Computed values

A Re dopant on a Mo site in hexagonal W2MoSe2S4 in P-6m2 (at the chemical potential limit most favorable to the defect) was studied in r2SCAN+rVV10 with HSE06 band edges, where its formation energy with Fermi level at valence band top (charge +1) equals -0.42 eV and its formation energy with Fermi level at valence band top (charge 0) equals 0.99 eV. A Cr dopant on a Te site in monoclinic TeO2 in C2/c (at the chemical potential limit most favorable to the defect) was studied in r2SCAN+rVV10 with HSE06 band edges, where its formation energy with Fermi level at valence band top (charge +2) equals 1.94 eV, its formation energy with Fermi level at valence band top (charge +1) equals 1.93 eV, its formation energy with Fermi level at valence band top (charge 0) equals 2.58 eV, its formation energy with Fermi level at valence band top (charge -1) equals 4.12 eV and its formation energy with Fermi level at valence band top (charge -2) equals 8.02 eV. Se on P's site in beta-RuP4 in P-1 (site 2i at 0.18 0.16 0.78, in the growth that favours it most) was studied in r2SCAN with HSE06 band edges (remark: further charges may be stable), where its formation energy with Fermi level at valence band top (charge +1) equals -0.13 eV and its formation energy with Fermi level at valence band top (charge 0) equals 1.78 eV. Within r2SCAN with HSE06 band edges, a B dopant on a Ge site in B20 RuGe in P2_13 (at the chemical potential limit most favorable to the defect) is found to have a formation energy with Fermi level at valence band top (charge 0) of 1.73 eV and a formation energy with Fermi level at valence band top (charge -1) of 1.74 eV. A Cl dopant on an O site in wolframite InNbO4 (Wyckoff site 4g, x = 0.24, y = 0.12, z = 0.6, growth conditions minimizing the defect's E_form) was studied in r2SCAN with HSE06 band edges, where its formation energy with Fermi level at valence band top (charge 0) equals 2.57 eV and its formation energy with Fermi level at valence band top (charge -1) equals 6.99 eV. Within r2SCAN+rVV10 with HSE06 band edges, a Sb dopant on a Te site in α-GaGeTe (at the chemical potential limit most favorable to the defect) is found to have a formation energy with Fermi level at valence band top (charge 0) of 0.62 eV and a formation energy with Fermi level at valence band top (charge -1) of 0.64 eV. Within r2SCAN with HSE06 band edges, the Ca vacancy in tetragonal CaZrV2O8 in I-4m2 (at the chemical potential limit most favorable to the defect) (remark: further charges may be stable) is found to have a formation energy with Fermi level at valence band top (charge +4) of -0.03 eV, a formation energy with Fermi level at valence band top (charge +3) of 0.70 eV, a formation energy with Fermi level at valence band top (charge +2) of 1.93 eV, a formation energy with Fermi level at valence band top (charge 0) of 4.21 eV and a formation energy with Fermi level at valence band top (charge -2) of 7.27 eV. Within r2SCAN with HSE06 band edges, Zn on the Sn site in wurtz-kesterite Li2ZnSnSe4 (at the chemical potential limit most favorable to the defect) (remark: further charges may be stable) is found to have a formation energy with Fermi level at valence band top (charge +2) of 1.12 eV, a formation energy with Fermi level at valence band top (charge 0) of 1.75 eV, a formation energy with Fermi level at valence band top (charge -1) of 2.59 eV and a formation energy with Fermi level at valence band top (charge -2) of 4.06 eV. A Mg dopant on an In site in cubic YInF6 in Fm-3m (at the chemical potential limit most favorable to the defect) was studied in r2SCAN with HSE06 band edges (remark: further charges may be stable), where its formation energy with Fermi level at valence band top (charge -1) equals 4.18 eV. Within r2SCAN with HSE06 band edges, a Li dopant on a Zn site in rhombohedral ZnAlPSe in R3m (at the chemical potential limit most favorable to the defect) (remark: further charges may be stable) is found to have a formation energy with Fermi level at valence band top (charge 0) of 1.33 eV and a formation energy with Fermi level at valence band top (charge -1) of 1.95 eV. Within r2SCAN+rVV10 with HSE06 band edges, a Hg self-interstitial in tetragonal Ag2HgI4 in P-42m (μi fixed by the host's decomposition phases) (remark: further charges may be stable) is found to have a formation energy with Fermi level at valence band top (charge +2) of -0.87 eV, a formation energy with Fermi level at valence band top (charge +1) of 0.11 eV and a formation energy with Fermi level at valence band top (charge 0) of 1.06 eV. Within r2SCAN with HSE06 band edges, a Zn dopant on a Sc site in rhombohedral ScRhF6 in R-3 (at the chemical potential limit most favorable to the defect) (remark: further charges may be stable) is found to have a formation energy with Fermi level at valence band top (charge +1) of 0.24 eV, a formation energy with Fermi level at valence band top (charge 0) of -0.05 eV and a formation energy with Fermi level at valence band top (charge -1) of 1.69 eV. Within r2SCAN with HSE06 band edges, Cd on Cu's site in Ba2Cu2Cd2S5 in C2/m (in the growth that favours it most) is found to have a formation energy with Fermi level at valence band top (charge +1) of 0.07 eV, a formation energy with Fermi level at valence band top (charge -1) of 2.98 eV, a formation energy with Fermi level at valence band top (charge -2) of 5.29 eV and a formation energy with Fermi level at valence band top (charge -3) of 7.20 eV. Bi on Sr's site in SrBi2O6 in P-31m (in equilibrium with the phases into which the crystal would decompose) was studied in r2SCAN with HSE06 band edges, where its formation energy with Fermi level at valence band top (charge +1) equals -1.84 eV and its formation energy with Fermi level at valence band top (charge 0) equals 0.88 eV. Within r2SCAN with HSE06 band edges, interstitial Mg in zinc-blende GaAs in F-43m (in the growth that favours it most) is found to have a formation energy with Fermi level at valence band top (charge +2) of 0.65 eV, a formation energy with Fermi level at valence band top (charge +1) of 1.98 eV and a formation energy with Fermi level at valence band top (charge 0) of 3.33 eV. Within r2SCAN+rVV10 with HSE06 band edges, a Eu dopant on a Ca site in orthorhombic CaAg2SiSe4 in I222 (at the chemical potential limit most favorable to the defect) is found to have a formation energy with Fermi level at valence band top (charge +1) of 0.71 eV and a formation energy with Fermi level at valence band top (charge 0) of 0.00 eV. Within r2SCAN with HSE06 band edges, B on Si's site in Ga2SiS in I-42d (in the growth that favours it most) is found to have a formation energy with Fermi level at valence band top (charge 0) of 1.65 eV and a formation energy with Fermi level at valence band top (charge -1) of 1.70 eV. A F dopant on a Se site in orthorhombic CsYCdSe3 in Cmcm (Wyckoff position 8f (0, 0.38, 0.54), at the chemical potential limit most favorable to the defect) was studied in r2SCAN+rVV10 with HSE06 band edges (remark: further charges may be stable), where its formation energy with Fermi level at valence band top (charge +1) equals -0.07 eV, its formation energy with Fermi level at valence band top (charge 0) equals 1.94 eV and its formation energy with Fermi level at valence band top (charge -1) equals 3.89 eV. The Se vacancy in rhombohedral ScSbSe3 in R3m (3a (0, 0, 0.82), allowed μi giving the lowest defect ΔHf) was studied in r2SCAN+rVV10 with HSE06 band edges (remark: further charges may be stable), where its formation energy with Fermi level at valence band top (charge +2) equals 1.01 eV, its formation energy with Fermi level at valence band top (charge +1) equals 1.41 eV and its formation energy with Fermi level at valence band top (charge -2) equals 1.24 eV. The S vacancy in monoclinic Zn2TeS in Cm (2a (0.92, 0, 0.28), allowed μi giving the lowest defect ΔHf) was studied in r2SCAN with HSE06 band edges (remark: further charges may be stable), where its formation energy with Fermi level at valence band top (charge +2) equals 0.14 eV, its formation energy with Fermi level at valence band top (charge 0) equals 1.86 eV, its formation energy with Fermi level at valence band top (charge -1) equals 3.44 eV, its formation energy with Fermi level at valence band top (charge -2) equals 4.82 eV and its formation energy with Fermi level at valence band top (charge -3) equals 7.61 eV. The Ge vacancy in orthorhombic Li4GeO4 in Cmcm (at the chemical potential limit most favorable to the defect) was studied in r2SCAN with HSE06 band edges (remark: further charges may be stable), where its formation energy with Fermi level at valence band top (charge +3) equals 1.57 eV, its formation energy with Fermi level at valence band top (charge +2) equals 1.66 eV, its formation energy with Fermi level at valence band top (charge +1) equals 3.29 eV, its formation energy with Fermi level at valence band top (charge 0) equals 5.10 eV, its formation energy with Fermi level at valence band top (charge -1) equals 7.23 eV and its formation energy with Fermi level at valence band top (charge -2) equals 10.63 eV. Within r2SCAN with HSE06 band edges, a H interstitial defect in tetragonal NaS2 in I-42d (at the chemical potential limit most favorable to the defect) is found to have a formation energy with Fermi level at valence band top (charge +1) of 0.02 eV, a formation energy with Fermi level at valence band top (charge 0) of 1.09 eV and a formation energy with Fermi level at valence band top (charge -1) of 2.44 eV. Te on the Cd site in tetragonal Cd2TeSe in P-4m2 (at the chemical potential limit most favorable to the defect) was studied in r2SCAN+rVV10 with HSE06 band edges (remark: further charges may be stable), where its formation energy with Fermi level at valence band top (charge +2) equals 0.85 eV, its formation energy with Fermi level at valence band top (charge +1) equals 0.99 eV and its formation energy with Fermi level at valence band top (charge 0) equals 1.49 eV. Within r2SCAN with HSE06 band edges, a Ba dopant on a Sr site in orthorhombic Sr(OH)2 in Pnma (at the chemical potential limit most favorable to the defect) is found to have a formation energy with Fermi level at valence band top (charge 0) of 0.40 eV.